MgPSe2S (space group C2/m) / r2SCAN+rVV10 / stiffness coefficient c<sub>46</sub> -0.9 GPa
N4 O8 Zr7 (space group #2) / DFT (r2SCAN) / stiffness coefficient c<sub>45</sub> -17.5 GPa / stiffness coefficient c<sub>46</sub> 2.9 GPa / stiffness coefficient c<sub>56</sub> 1.8 GPa